DFT results

strontianite (SrCO3) [Pnma, orthorhombic]
functional: r2SCAN
Fröhlich coupling constant α for electrons: 4.23
binding energy of the electron polaron: 215 meV
m*_pol (electron): 2.8 m_0
hole Fröhlich coupling constant: 7.05
effective longitudinal optical phonon frequency: 48 meV

Cu3SiO4 [Cmme, orthorhombic]
functional: r2SCAN
calculated Eg: 0.5 eV

SiClF3 [Cmc21], at 3 GPa
functional: LDA
me*: 0.95 m_0

Na2NiTiO4(121) surface [P2/c, monoclinic]
functional: r2SCAN+U
surface energy per unit area: 0.8 J/m^2

CuPdSe [C2/m, monoclinic]
functional: r2SCAN
elastic stiffness C46: -5.4 GPa

Ru(0001)/WSSe monolayer (S side down)
functional: r2SCAN+rVV10
ideal work of separation (unrelaxed): 1.393 J/m^2
vertical distance between the monolayer and the surface: 2.297 Å
work function Φ of the contact: 5.158 eV
change in vacuum level upon adsorption of the 2D material: -1.158 eV

YSc4Hf [Amm2, orthorhombic]
functional: r2SCAN
remark: metallic, and in good metals electrons carry most of the heat
B/G ratio: 1.74
longitudinal speed of sound: 4.61 km s⁻¹
shear wave velocity: 2.63 km s⁻¹
average sound velocity: 2.93 km s⁻¹
Debye temperature: 296 K
minimum lattice thermal conductivity: 0.63 W/m·K

RbZn4(BO3)3 [P2/c, monoclinic], B vacancy, 2f (0.5, 0.65, 0.25), growth limit minimizing the defect's ΔHf
functional: r2SCAN with HSE06 band edges
remark: further charges may be stable
formation energy with the Fermi level at midgap: 4.38 eV

Y5ScAl4 [P4/mmm, tetragonal]
functional: r2SCAN
real part ε1 of the complex permittivity for 633 nm light: -1.9
ε″(633 nm): 26

orthorhombic AlInN2(110) [wurtzite (10-10)]/tetragonal Bi2O2Te(112) stack
functional: r2SCAN+rVV10
ideal work of separation: 1.50 J/m^2
shortest distance across the interface: 1.86 Å
dipole potential step across the interface: 0.16 eV

GaUF6 [Fm-3m]
functional: HSE06
largest sphere-integrated U moment magnitude: 0.87 Bohr magnetons

Ti2CoPt2CuAl2 [P-4m2], +4.5% shear strain between [001] and [100]
functional: TM
remark: not the ground state
density of states N(E) averaged over approximately EF ± 0.2 eV: 0.332 states/eV per atom
spin polarization P close to the Fermi level: 18.09 %
maximum spin magnetic moment on a single atom: 1.554 Bohr magnetons

Y2ScPd3 [P-3m1, trigonal]
functional: r2SCAN
minimum scandium–palladium bond distance d_min: 2.85 Å
minimum yttrium–palladium bond distance d_min: 2.90 Å

ScAlF6 [Fm-3m, cubic]
functional: r2SCAN
frequency of the lowest Γ-point optical mode (negative values denote imaginary frequencies): -35.63 cm-1
direction-averaged optical dielectric constant: 1.998
direction-averaged n(0): 1.413
birefringence (ne − no): 0.000

Sr2Pd5Ga3 [Ibam, orthorhombic]
functional: r2SCAN
volume-specific absorption cross-section σ_abs/V of a small sphere in H₂O (400–700 nm): 27 μm²/μm³
volume-specific absorption cross-section σ_abs/V of a small sphere in H₂O (700–1350 nm): 4.6 μm²/μm³

KFe3Cl8 [C2/m, monoclinic]
functional: r2SCAN
TC: 118 K
mean-field transition temperature TMF: 233 K
Weiss temperature θW: -198 K
spin-wave bandwidth: 42 meV

ZrWGeSi3 [P4mm, tetragonal]
functional: PBEsol
frequency of the lowest Γ-point optical mode (negative values denote imaginary frequencies): 151.1 cm-1
ab-plane electron-phonon resistivity at room temperature: 18.78 μΩ·cm
300 K lattice-scattering resistivity along c: 36.14 μΩ·cm
electron-phonon interaction constant lambda: 0.473
electron mean free path at room temperature: 9.958 nm

V2IrPd [P4/mmm, tetragonal]
functional: r2SCAN
average volume of vanadium atoms by Bader partitioning: 9.9 Å³
average volume of iridium atoms by Bader partitioning: 18.2 Å³
average volume of palladium atoms by Bader partitioning: 17.8 Å³

ilmenite-type MgGeO3
functional: r2SCAN
phonon cutoff frequency: 758 cm-1
maximum longitudinal phonon frequency at the Gamma point: 758 cm-1
mean phonon frequency: 428 cm-1
Debye temperature from the mean phonon frequency: 820 K
width of the widest forbidden frequency range between phonon bands: 0 cm-1
energy of zero-point lattice vibrations: 79.5 meV per atom

Mn3PdSi [P2_12_12_1, orthorhombic]
functional: r2SCAN
magnetic moment per atom: 0.0 μ_B/atom

substitutional As on the Si site at the MoSi2(110)/Si(111) interface, incorporated dose: 1.95x10^14 at/cm2
functional: HSE06
remark: the contact is strongly strained; an idealized interface; the same calculation in r2SCAN failed its lab check
impurity energy at the interface relative to the Si interior: -0.61 eV
segregation energy from bulk MoSi2: -1.14 eV
partitioning energy (bulk MoSi2 minus bulk Si): 0.53 eV

PtSi–InAs(001) interface
functional: r2SCAN with HSE06 band edges
remark: this method failed a lab check: a barrier's change between two contacts on one III–V crystal; this method failed a lab check: a barrier's change between two nitrides or other such compounds on Si or Ge
barrier height ΦBn: -0.38 eV
barrier height ΦBp: 0.63 eV

HfZr5TiN7 [Cm, monoclinic], P on the N site (site 2 of 7), 1 out of 21
functional: HSE06
remark: doubtful: it includes the strain energy of another functional's geometry
substitution energy E_sub: 2.4 eV

LiNiN [Pmc21]
functional: r2SCAN
size of the Ni NMR quadrupolar coupling CQ: 9.32 MHz
highest-frequency Ni NQR line: 4.74 MHz
electric field gradient Vzz at N: -5.23 ×10²¹ V/m²
ηQ(N): 0.00
size of the N NMR quadrupolar coupling CQ: 2.58 MHz
highest-frequency N NQR line: 1.94 MHz

Cs2RbCdF6 [Fm-3m]
functional: r2SCAN
unscreened intraband plasma energy: 1.23 eV
lowest plasmon energy: 0.84 eV
width of the transparent region above the plasmon frequency: 0.38 eV
solar absorptance of an opaque sample: 86 %
T_vis of a 10 nm film: 78 %
interband ε2 averaged over 800–2500 nm: 0.51

Rb2Al2BiAsH2 [Pm, monoclinic], uniaxial strain ε = -1.6% along [010]
functional: r2SCAN
atomic volume: 26 Å3/atom

ScCu4ZnAl2 [P4/mmm, tetragonal]
functional: MACE-MPA-0 (machine-learned potential)
frequency of the lowest Γ-point optical mode (negative values denote imaginary frequencies): 61.18 cm-1

CoMnSc2O6 [P21/c]
functional: r2SCAN+U
hole eff. mass (a direction): 1.1 m_0
m*h,b: 1.4 m_0
effective hole mass along the ab-plane normal: 37 m_0

Ba3TaP3O [Pnma, orthorhombic]
functional: r2SCAN+rVV10
elastic stiffness C44: 9.7 GPa
elastic stiffness C55: 17.7 GPa
elastic stiffness C66: 13.3 GPa

Ca3Mo2O7 [Cc, monoclinic]
functional: r2SCAN+U
highest magnetic moment on any atom: 1.05 Bohr magnetons
saturation magnetization: 0.00 T
lowest energy among non-FM spin configurations, referenced to FM: -39 meV per magnetic atom

TiMn6Al6 [Imm2, orthorhombic]
functional: r2SCAN
Ti 3d PDOS at EF (states/eV/Ti atom): 0.76
Mn 3d PDOS at EF (states/eV/Mn atom): 0.38
Al 3p PDOS at EF (states/eV/Al atom): 0.16

δ-Ni2Si(001)/cubic TiN(100) stack, lattice match 2
functional: r2SCAN+rVV10
ideal work of separation: 2.30 J/m^2
shortest distance across the interface: 1.87 Å
work function of Ni2Si minus that of TiN: 1.85 eV